Formula  Symmetry  Functional  Result
Mg1 N1 Ti3  Pm-3m, #221  r2SCAN meta-GGA  unit-cell volume (5 atoms) 72.95 Å³
O7 P2 V1  P-1, #2  r2SCAN meta-GGA  unit-cell volume 251.2 Å³; number of formula units Z 2; volume per atom 12.56 Å³
Br5 I1 In1 La1 Na2  P1, #1  r2SCAN meta-GGA  unit-cell volume 360.4 Å³; number of formula units Z 1
Y2Rh3Ir2B4  Fmmm  r2SCAN meta-GGA  unit-cell volume 599.3 Å³; number of atoms in the cell 44
NbSn2  Fddd  r2SCAN meta-GGA  unit-cell volume (48 atoms) 1081 Å³
As1 Pt1 Sr1  P-6m2, #187  r2SCAN meta-GGA  unit-cell volume 70.99 Å³; number of atoms in the cell 3
Ba3 Bi1 Ca3 Ga1 O2  P-4m2, #115  LAK  unit-cell volume 282.9 Å³; number of formula units Z 1; volume per atom 28.29 Å³
F6 K2 Sn1  P-31m, #162  SG4  unit-cell volume 164.3 Å³; number of atoms in the cell 9
Au1 Cu1 Ni3 Sn2  Cm, #8  r2SCAN meta-GGA  unit-cell volume 220.1 Å³; number of atoms in the cell 14
chalcopyrite ZnSiAs2  I-42d, #122  PET-OMAD-S (machine-learned potential)  unit-cell volume (16 atoms) 342.2 Å³
N5 Sc1 Y4  I4/m, #87  r2SCAN meta-GGA  unit-cell volume (20 atoms) 280.7 Å³
RhNiCd2  P4/mmm  HSE06 hybrid DFT  unit-cell volume (Z = 1) 62.49 Å³; volume per atom 15.62 Å³
Ge3 O8 Si1  Immm, #71  MS2  unit-cell volume 218.4 Å³; number of formula units Z 2
Cd2 Hg1 O3  C2, #5  r2SCAN meta-GGA  unit-cell volume (Z = 4) 339.4 Å³; volume per atom 14.14 Å³
Ca2 P1 Pt1  Amm2, #38  SCAN  unit-cell volume (8 atoms) 182.2 Å³
K2 Na1 O8 Tl1 Zn6  P21, #4  r2SCAN meta-GGA  unit-cell volume (Z = 2) 532.4 Å³; volume per atom 14.79 Å³
L12 TiAl3  Pm-3m  HISS+SOC  unit-cell volume 61.30 Å³; number of atoms in the cell 4
P1 S2 Te1  P1, #1  DFT (PBEsol)  unit-cell volume 232.7 Å³; number of atoms in the cell 8
C1 N5 Ti6  P2/m, #10  DFT (PBEsol)  unit-cell volume 112.8 Å³; number of formula units Z 1
Ge1 O2  Pna21, #33  DFT (PBEsol)  unit-cell volume (12 atoms) 186.8 Å³
CaLaGa  P63/mmc  r²SCAN+rVV10  unit-cell volume 170.3 Å³; number of formula units Z 2
Ge5 Si3  Pmm2, #25  r2SCAN meta-GGA  unit-cell volume 173.2 Å³; number of formula units Z 1
Cd1 Ge2 Mg1 P4  I-4, #82  DFT (PBE)  unit-cell volume (16 atoms) 365.6 Å³; volume per atom 22.85 Å³
Hf3 P4 Ti1  P3m1, #156  r2SCAN meta-GGA  unit-cell volume (8 atoms) 138.9 Å³